First-principles data

cubic CdAg2Lu (Fm-3m, No. 225), (331)-oriented surface / r²SCAN / surface energy per unit area 1.19 J m⁻²
tetragonal Zn4MgCu4Li6Si5S20 (I-4, No. 82), (312)-oriented surface / r²SCAN / surface energy per unit area 0.60 J m⁻²